Calculated properties

When CsV(SO4)2 (P-3) is calculated with r2SCAN+U, the upper limit of the phonon spectrum is 1271 cm⁻¹, the average phonon wavenumber is 484 cm⁻¹, the Θ<sub>D</sub> from the first moment of the phonon DOS is 928 K, the largest phonon band gap is 315 cm⁻¹, the zero-point vibrational energy is 90.0 meV/atom and the gravimetric heat capacity at constant volume (298 K) is 0.522 J/(g K).
When KCrUO<sub>6</sub>(NO<sub>3</sub>) (P2<sub>1</sub>/c) is calculated with r2SCAN, the incompressibility is 20 GPa.
When pyroxene-type BiGaO<sub>3</sub> is calculated with r2SCAN (remark: no self-trapped carrier was found), the energy gain on self-trapping of an excess electron is 0.00 eV.
We ran r2SCAN+SOC on Cu<sub>3</sub>SbSe<sub>4</sub> (I-42m) (remark: The undoped crystal's own electrons and holes change the coefficient by 10 μV/K or more up to 10²¹ per cm³ at 300 K, up to 10²¹ at 600 K and up to 10²¹ at 900 K, and the second set's often at heavier doping and lower temperature too. Those values hang on the overlap, and on giving electrons and holes the same relaxation time. r2SCAN can close a real gap. HSE06 gives these bands no gap) and found that its intrinsic charge-carrier density (n<sub>i</sub>, 300 K) is 6.5e+20 cm⁻³, its intrinsic charge-carrier density (n<sub>i</sub>, 600 K) is 7.3e+20 cm⁻³ and its intrinsic charge-carrier density (n<sub>i</sub>, 900 K) is 8.6e+20 cm⁻³.
We ran r2SCAN on L10 TiGa and found that its one-dimensional r.m.s. amplitude of vibration of titanium atoms at 0 K is 0.042 Å and its one-dimensional r.m.s. amplitude of vibration of gallium atoms at 0 K is 0.040 Å.
We ran r2SCAN with HSE06 band edges on a V<sub>O</sub> center in Rb<sub>4</sub>ThMo<sub>4</sub>O<sub>16</sub> (C2/c) (site 8f at 0.18 0.29 0.08) (remark: further charges may be stable) and found that its unpaired electron count at charge +2 is 0.00 and its unpaired electron count at charge +1 is 1.
When Tl<sub>2</sub>CaP<sub>2</sub>O<sub>6</sub> (R-3m) is calculated with r2SCAN, the average Tl Bader charge is 0.80 e, the average Ca Bader charge is 1.68 e, the average P Bader charge is 3.03 e and the average O Bader charge is -1.56 e.
We ran r2SCAN on Li<sub>4</sub>Sc<sub>3</sub>Zr<sub>7</sub>Ir<sub>8</sub>Cu<sub>3</sub>Sn<sub>6</sub>Sb<sub>4</sub> (Pm) and found that its E<sub>f</sub> is -0.8 eV/atom.
We ran r2SCAN+rVV10 on SrYF<sub>5</sub> (C2/c) and found that its E<sub>f</sub> is -4.4 eV/atom.
We ran r2SCAN+U on Tl<sub>2</sub>Mn(H<sub>2</sub>P<sub>2</sub>O<sub>7</sub>)<sub>2</sub>·2H<sub>2</sub>O (P-1) and found that its stiffness matrix element C<sub>44</sub> is 8.9 GPa, its stiffness matrix element C<sub>55</sub> is 6.1 GPa, its stiffness matrix element C<sub>66</sub> is 7.6 GPa, its stiffness matrix element C<sub>14</sub> is 0.2 GPa, its stiffness matrix element C<sub>15</sub> is 1.7 GPa and its stiffness matrix element C<sub>16</sub> is 7.7 GPa.
When AgInSeTe (I2<sub>1</sub>2<sub>1</sub>2<sub>1</sub>) is calculated with SevenNet-0 (machine-learned potential), the atomic volume is 32 Å3/atom.
When Mg<sub>5</sub>In<sub>3</sub> (Fmmm) is calculated with r2SCAN, the modulus of elasticity in shear is 21.8 GPa, the E-modulus is 56.5 GPa, the Poisson's coefficient ν is 0.30, the theoretical density is 4.29 g/cm^3, the bulk modulus is 46.3 GPa and the universal elastic anisotropy index is 0.21.
When Cu<sub>2</sub>CdSnTe<sub>2</sub>S<sub>2</sub> (Fmm2) is calculated with r2SCAN+SOC (remark: The undoped crystal's own electrons and holes change the coefficient by 10 μV/K or more up to 10¹⁹ per cm³ at 300 K, up to 10²⁰ at 600 K and up to 10²⁰ at 900 K, and the second set's often at heavier doping and lower temperature too. Those values, of which some even have their sign reversed, hang on the gap, and on giving electrons and holes the same relaxation time. r2SCAN usually makes a gap too narrow. HSE06 gives these bands a gap of 0.53 eV), the intrinsic conductivity normalised by the relaxation time τ at 300 K is 0.33 ×10¹⁸ per Ω m s, the intrinsic conductivity normalised by the relaxation time τ at 600 K is 1.7 ×10¹⁸ per Ω m s and the intrinsic conductivity normalised by the relaxation time τ at 900 K is 4.0 ×10¹⁸ per Ω m s.
We ran r2SCAN on UIrB<sub>3</sub> (P6<sub>3</sub>/mmc) and found that its real part ε<sub>1</sub> of the complex permittivity for 633 nm light is 9.0 and its imaginary part of the dielectric function at 633 nm is 22.
We ran r2SCAN on MnAl<sub>2</sub>Pb (P6<sub>3</sub>/mmc) (remark: doubtful) and found that its atomic volume is 20 Å3/atom.
When Ho<sub>6</sub>Zn<sub>23</sub> (Fm-3m) is calculated with r2SCAN, the bare intraband plasma frequency ħω_p is 3.33 eV, the lowest bulk plasmon energy is 12.94 eV, the plasmonic quality factor −ε<sub>1</sub>/ε<sub>2</sub> at 633 nm is 0.17, the solar absorptance α<sub>s</sub> (opaque) is 37 %, the visible light transmittance of a 10 nm film is 18 % and the interband ε<sub>2</sub> averaged over 800–2500 nm is 45.
We ran r2SCAN on Sm<sub>3</sub>RuO<sub>7</sub> (Amm2) and found that its one-dimensional r.m.s. amplitude of vibration of samarium atoms at 0 K is 0.033 Å, its one-dimensional r.m.s. amplitude of vibration of ruthenium atoms at 0 K is 0.030 Å and its one-dimensional r.m.s. amplitude of vibration of oxygen atoms at 0 K is 0.058 Å.
When Ba<sub>2</sub>Sb<sub>2</sub>Te (I4/mmm) is calculated with r2SCAN+rVV10, the barium 5d density of states at the Fermi energy per eV per barium atom is 0.13, the antimony 5s density of states at the Fermi energy per eV per antimony atom is 0.032, the antimony 5p density of states at the Fermi energy per eV per antimony atom is 0.26, the tellurium 5s density of states at the Fermi energy per eV per tellurium atom is 0.00 and the tellurium 5p density of states at the Fermi energy per eV per tellurium atom is 0.004.
We ran r2SCAN on La<sub>2</sub>PtIn (Cmcm) and found that its total DOS at the Fermi energy calculated with SOC is 0.80 per eV per atom.
We ran r2SCAN on ordered BaGa<sub>1.5</sub>Al<sub>2.5</sub> (Ibam) and found that its occupation n_5p per Ba atom is 5.9, its occupied Ba 5p band centre relative to E<sub>F</sub> is -13.69 eV, its occupation n_4s per Ga atom is 1.1, its occupied Ga 4s band centre relative to E<sub>F</sub> is -6.64 eV, its occupation n_4p per Ga atom is 2.5 and its occupied Ga 4p band centre relative to E<sub>F</sub> is -2.95 eV.
We ran r2SCAN+rVV10 on the (001) surface of Cu2PaTe3 (Cmcm) and found that its specific surface energy is 0.5 J/m^2.
When VCr<sub>2</sub>B<sub>2</sub> (P4/mbm) is calculated with r2SCAN, the optical absorption per unit volume of a small spherical particle in water between 400 and 700 nm is 11 μm²/μm³ and the optical absorption per unit volume of a small spherical particle in water between 700 and 1350 nm is 4.2 μm²/μm³.
We ran r2SCAN on CuIn<sub>2</sub>SeS<sub>3</sub> (P1) and found that its d(log moment)/d(log volume) is 1.59 and its bulk modulus is 36.5 GPa.
When YSc<sub>2</sub>ZrN<sub>4</sub> (R3m) is calculated with r2SCAN, the absorptive part of the interband relative permittivity at 0.5 eV is 18, the absorptive part of the interband relative permittivity at 0.75 eV is 23, the absorptive part of the interband relative permittivity at 1 eV is 6.0, the absorptive part of the interband relative permittivity at 1.25 eV is 2.4, the absorptive part of the interband relative permittivity at 1.5 eV is 1.2 and the absorptive part of the interband relative permittivity at 2 eV is 0.25.
When LaAuGa<sub>2</sub>Al<sub>4</sub> (P4/mmm) is calculated with PBEsol, the E<sub>f</sub> is -0.5 eV/atom.
When Ti<sub>2</sub>HfVN<sub>4</sub> (R3m) (+1.5% biaxial strain in the (0001) plane) is calculated with r2SCAN, the near-Fermi-level density of states (DOS, window half-width ≈ 0.2 eV) is 0.501 states/eV per atom, the strain energy per atom is 7.017 meV/atom and the average in-plane normal stress (+ tensile, − compressive) is 7.823 GPa.
When LiSiB<sub>6</sub> (Cmce) is calculated with r2SCAN shifted to the HSE06 gap, the n(0) is 2.79, the high-frequency dielectric constant ε<sub>∞</sub> is 7.77, the optical constant n at 589 nm is 2.95, the birefringence in the long-wavelength limit is 0.019, the Δn at 589 nm is 0.054 and the direct absorption edge (α = 1 μm⁻¹) is 2.90 eV.
We ran r2SCAN0 on ordered In<sub>0.25</sub>Ga<sub>0.75</sub>P (P3m1) and found that its atomic volume is 21 Å3/atom.
When MgScS<sub>2</sub> (R-3m) is calculated with r2SCAN, the atomic volume is 18 Å3/atom.
We ran r2SCAN+U on CaCu3Ga2Sb2O12 (Pn-3) and found that its E<sub>f</sub> is -1.7 eV/atom.
When free holes in ordered CdTe<sub>0.5</sub>S<sub>0.5</sub> (P-4m2) is calculated with HSE06+SOC, the maximum power factor divided by relaxation time at 300 K is 10 ×10¹⁰ W/(m K² s), the maximum power factor divided by relaxation time at 600 K is 38 ×10¹⁰ W/(m K² s) and the maximum power factor divided by relaxation time at 900 K is 65 ×10¹⁰ W/(m K² s).
We ran r2SCAN on TaNi<sub>2</sub>/diamond(001) and found that its interfacial energy is 3.87 J/m^2.